{"compound": "CaLaN₄", "space_group": "C2", "method": "r2SCAN+SOC", "cell volume V [Å³]": 167.3, "number of formula units Z": 2, "volume per atom [Å³]": 13.94}